Cs2RbBiF6 (Fm-3m); r2SCAN; unit cell volume 944.8 Å³; number of formula units Z 4
Mg2Cd3ZnTe6 (#21); r2SCAN; unit cell volume (Z = 2) 805.7 Å³
ScYIr4 (#216); PBEsol; unit cell volume (Z = 4) 407.2 Å³
CuAgZnGeS4 (#82); GAM; unit cell volume 342.5 Å³; number of formula units Z 2; volume per atom 21.41 Å³
rock-salt magnesia; LDA; unit cell volume 73.08 Å³; number of formula units Z 4
RhAuZn2 (#123); r2SCAN; unit cell volume 57.52 Å³; number of formula units Z 1
Au6InSb (Pmm2); mBEEF; unit cell volume 147.6 Å³; number of formula units Z 1
Hf5CuSn3 (#193); PBEsol; unit cell volume 357.5 Å³; number of formula units Z 2
NdMnIr3B (#191); r2SCAN; unit cell volume 187.4 Å³; number of atoms in the cell 12
BeGeW2Te6 (P1); r2SCAN+rVV10; unit cell volume 1568 Å³; number of atoms in the cell 60
Na2AlVO4 (#10); r2SCAN (remark: not the ground state); unit cell volume 79.08 Å³; number of atoms in the cell 8
CuGe2Te3 (#44); PET-OMat-S (machine-learned potential); unit cell volume (Z = 2) 308.5 Å³
BaGaSi (P-6m2); HSE12; unit cell volume (3 atoms) 79.99 Å³
CaH4O2Cl2 (#12); WC; unit cell volume (Z = 2) 296.9 Å³
Cu6SnGe (Pmm2); PBEsol; unit cell volume 104.6 Å³; number of formula units Z 1
LiNaBi2S4 (#10); PET-MAD-S 1.6 (machine-learned potential); unit cell volume 182.5 Å³; number of formula units Z 1